{"formula": "hexagonal N8 Pb3 Si3", "sg": "P-6, hexagonal", "xc": "PET-OMAD-S (machine-learned potential)", "formation enthalpy [eV/atom]": 0.0}
{"formula": "monoclinic Au8 Ge2 In1", "sg": "C2/m, monoclinic", "xc": "r2SCAN", "ρλ along the worst axis [×10⁻¹⁶ Ω m²]": 17.8}